First-principles data

Tl₃PaSe₄ (space group Cmmm) was studied in r2SCAN+rVV10, where its NN Pa–Se separation equals 2.69 Å and its NN Tl–Se separation equals 3.17 Å. SrCaMg (space group Pnma) was studied in r2SCAN meta-GGA, where its NN Ca–Mg separation equals 3.48 Å and its NN Sr–Mg separation equals 3.56 Å. Within r2SCAN+U, In₂V₂O₇ (space group Fd3̄m) is found to have a NN V–O separation of 1.92 Å and a NN In–O separation of 2.13 Å. WBe₂₂ (space group Fd3̄m) was studied in r2SCAN meta-GGA, where its NN Be–Be separation equals 2.05 Å and its NN W–Be separation equals 2.50 Å. Ba₃Ag₁₁ (space group Immm) was studied in r2SCAN meta-GGA, where its NN Ag–Ag separation equals 2.81 Å and its NN Ba–Ag separation equals 3.31 Å. Within r2SCAN meta-GGA, litidionite (KNaCuSi₄O₁₀) is found to have a NN Si–O separation of 1.58 Å, a NN Cu–O separation of 1.95 Å, a NN Na–O separation of 2.41 Å and a NN K–O separation of 2.66 Å. Within r2SCAN meta-GGA, RhGa3 (space group P42/mnm) is found to have a NN Rh–Ga separation of 2.44 Å. Y₄Ag₃Au₂ (space group P3̄m1) was studied in r2SCAN meta-GGA, where its NN Ag–Ag separation equals 2.85 Å, its NN Y–Au separation equals 2.94 Å and its NN Y–Ag separation equals 3.07 Å.